DFT results

## Co2Ni8Zn in C2/m
DFT-r2SCAN results
energy above hull (E_hull): 19 meV/atom
cohesive energy (E_coh): 4.41 eV atom⁻¹
Fermi-level density of states: 0.82 per eV per atom
band value of the electronic specific heat coefficient: 21.3 mJ/(mol K²)
volumetric mass density: 9.18 g/cm³

## Ba3Ag8 in Immm
DFT-r2SCAN results
energy above hull (E_hull): 22 meV/atom
cohesive energy (E_coh): 2.86 eV atom⁻¹
Fermi-level density of states: 0.39 per eV per atom
band value of the electronic specific heat coefficient: 10.0 mJ/(mol K²)
volumetric mass density: 6.94 g/cm³